crystal; symmetry; method; result
Ga4PdSr; Cmcm, no. 63; DFT-r2SCAN; "unit cell volume 470.6 Å³; number of atoms in the cell 24"
chalcopyrite cadmium silicon arsenide; I-42d, no. 122; DFT (LDA); unit cell volume (16 atoms) 368.4 Å³
Ta4Cr3; P6/mmm; HISS; "unit cell volume (Z = 1) 106.0 Å³; volume per atom 15.14 Å³"
Al2GaN3; I4/mmm, no. 139; DFT-r2SCAN; "volume of the conventional unit cell 103.6 Å³; number of atoms in the cell 12"